Q: What does r2SCAN+rVV10 give for Cr5O9Cl6 (Pm)?
A: The magnetic moment is 0.00 μB/formula unit.

Q: What does r2SCAN give for Al2Zr3O6(BO3)2 (R-3)?
A: The total magnetic moment is 0.00 μB per formula unit.

Q: What does HSE06 give for BeP2N4 (beryllium phosphorus nitride) (Fd-3m)?
A: The net magnetisation per formula unit is 0.00 μ_B.

Task: estimate the r2SCAN+D4 result for Sb2TeSe2 (P-3c1).
Answer: total magnetic moment per formula unit 0.00 μB

Task: estimate the PBE result for Fe2CoPd (P-6m2) (remark: another spin order may be lower).
Answer: net magnetic moment 7.33 μB/formula unit

Q: What does LDA give for Sr2RuTaO6 (P4/mmm)?
A: The magnetic moment is 0.76 μB per formula unit.

Q: What does r2SCAN give for Hf2NiBe3 (R-3m)?
A: The total magnetic moment is 0.64 μB/formula unit.

Q: What does r2SCAN give for CaNb2O6 (calcium metaniobate) (P-3)?
A: The net moment per formula unit is 0.00 μB.

Task: estimate the r2SCAN+U result for InTi2RuO5 (Pm).
Answer: magnetic moment 0.00 μB per formula unit

Q: What does r2SCAN+rVV10 give for BaNiGe (Pnma)?
A: The magnetic moment is 0.00 μB/formula unit.

Q: What does PBE give for Rb2MoCl6 (Fm-3m)?
A: The magnetic moment per formula unit is 2.00 μB.

Q: What does BEEF-vdW give for Ni3Fe2Pt (P1) (remark: another spin order may be lower)?
A: The total magnetic moment per formula unit is 7.85 μB.

Q: What does PBE give for CrFe4Sb10 (P2/m) (remark: another spin order may be lower)?
A: The net magnetic moment is 5.75 μB per formula unit.

Task: estimate the r2SCAN result for LiBeH3 (Pnma).
Answer: net magnetic moment 0.00 μB/formula unit

Q: What does r2SCAN give for CaMn2Si2 (I4/mmm)?
A: The net magnetic moment is 0.00 μB per formula unit.

Task: estimate the MS0 result for BaNi2Si2O7 (I4/mmm) (remark: not the ground state).
Answer: magnetic moment 4.00 μB/formula unit